* GaFe3La2Ba4O12F2 (P4mm, #99): r2SCAN+U magnetic moment per atom 0.00 μ_B/atom
* Au3CuY4Si4 (P6_3/mmc, #194): r2SCAN magnetic moment per atom 0.00 μ_B/atom
* RuLaBa2O6 (C2/m, #12): r2SCAN magnetic moment per atom 0.00 μ_B/atom
* NiMgGe3As4 (P6_3/mmc, #194): r2SCAN+rVV10 magnetic moment per atom 0.00 μ_B/atom
* Fe5Co2 (R-3m): r2SCAN magnetic moment per atom 2.42 μ_B/atom
* delafossite CuSmO2: r2SCAN+U+rVV10 (remark: 4f moments left out) magnetic moment per atom 0.00 μ_B/atom
* Al6NiIrCo4 (P4mm, #99): r2SCAN+rVV10 (remark: doubtful) magnetic moment per atom 0.09 μ_B/atom
* Cs2Ag2MnCl6 (C2/m): r2SCAN+U+rVV10 magnetic moment per atom 0.00 μ_B/atom
* Hf2PdO6 (P2_1/c, #14): r2SCAN magnetic moment per atom 0.00 μ_B/atom
* Cr2Ba2KF11 (I4/mmm, #139): r2SCAN+U magnetic moment per atom 0.00 μ_B/atom
* Co2BeO4 (Fd-3m, #227): r2SCAN+U magnetic moment per atom 0.00 μ_B/atom
* Y2CoCu (Amm2): r2SCAN magnetic moment per atom 0.15 μ_B/atom